First-principles data

With SOGGA, we obtain for PtCo4 (I4/m) (remark: doubtful: it includes the strain energy of another functional's geometry) a ΔHf of -0.02 eV atom⁻¹.

Calculations on NbNiRhIr (Pmmm, no. 47) with r2SCAN yield a ΔHf of -0.50 eV atom⁻¹.

Calculations on LaAgTe2 (P-421m, no. 113) with HSE06 yield a ΔHf of -1.21 eV atom⁻¹.

With SCAN+rVV10, we obtain for arsenic monosulfide (C2/c, no. 15) a ΔHf of -0.21 eV atom⁻¹. Experiment gives it a formation enthalpy of -31 kJ/mol (β, 298.15 K).